Computed values

Sr2GeO4 [P21/c, #14], electrons in the conduction band
functional: HSE06 + spin-orbit coupling
S (300 K, doping 1e+18 cm⁻³): -374 μV K⁻¹
S (300 K, doping 1e+19 cm⁻³): -186 μV K⁻¹
S (300 K, doping 1e+20 cm⁻³): -55 μV K⁻¹